Computed values

compound & space group & functional & result \\
\hline
SrAg2SnF8 & P2/m & DFT-r2SCAN & root mean square displacement (RMSD) of Sn along the crystallographic a axis at 298 K 0.124 Å; RMS atomic displacement (Sn, b axis, 298 K) 0.083 Å; rms displacement of Sn along c at 298 K 0.120 Å; root mean square displacement (RMSD) of F along the crystallographic a axis at 298 K 0.146 Å; RMS atomic displacement (F, b axis, 298 K) 0.130 Å; rms displacement of F along c at 298 K 0.149 Å \\
Pd$_{2}$Ni$_{2}$TiHf$_{2}$As$_{4}$ & Pm, #6 & DFT-r2SCAN & root mean square displacement (RMSD) of Ni along the crystallographic a axis at 298 K 0.082 Å; RMS atomic displacement (Ni, b axis, 298 K) 0.076 Å; rms displacement of Ni along c at 298 K 0.073 Å; root mean square displacement (RMSD) of Pd along the crystallographic a axis at 298 K 0.079 Å; RMS atomic displacement (Pd, b axis, 298 K) 0.081 Å; rms displacement of Pd along c at 298 K 0.079 Å \\
hcp Ni & P63/mmc & DFT-r2SCAN & rms displacement of Ni along c at 298 K 0.072 Å; rms displacement of Ni perpendicular to c at 298 K 0.068 Å \\
CoAsS & Pmn21 & DFT-r2SCAN & root mean square displacement (RMSD) of S along the crystallographic a axis at 298 K 0.062 Å; RMS atomic displacement (S, b axis, 298 K) 0.059 Å; rms displacement of S along c at 298 K 0.058 Å \\
CrVAsO6 & P42nm & r²SCAN+U & rms displacement of O along c at 298 K 0.058 Å; rms displacement of O perpendicular to c at 298 K 0.066 Å \\
MoNbMg$_{2}$O$_{6}$ & R3, #146 & r²SCAN+U & rms displacement of Mg along c at 298 K 0.079 Å; rms displacement of Mg perpendicular to c at 298 K 0.073 Å; rms displacement of Nb along c at 298 K 0.056 Å; rms displacement of Nb perpendicular to c at 298 K 0.056 Å; rms displacement of Mo along c at 298 K 0.055 Å; rms displacement of Mo perpendicular to c at 298 K 0.053 Å \\
TlKBr$_{4}$ & Pnna, #52 & r²SCAN+rVV10 & root mean square displacement (RMSD) of K along the crystallographic a axis at 298 K 0.178 Å; RMS atomic displacement (K, b axis, 298 K) 0.200 Å; rms displacement of K along c at 298 K 0.209 Å; root mean square displacement (RMSD) of Tl along the crystallographic a axis at 298 K 0.170 Å; RMS atomic displacement (Tl, b axis, 298 K) 0.197 Å; rms displacement of Tl along c at 298 K 0.190 Å \\
AlBS3 & Cmc21 & r²SCAN+rVV10 & root mean square displacement (RMSD) of Al along the crystallographic a axis at 298 K 0.076 Å; RMS atomic displacement (Al, b axis, 298 K) 0.099 Å; rms displacement of Al along c at 298 K 0.079 Å; root mean square displacement (RMSD) of B along the crystallographic a axis at 298 K 0.082 Å; RMS atomic displacement (B, b axis, 298 K) 0.097 Å; rms displacement of B along c at 298 K 0.078 Å \\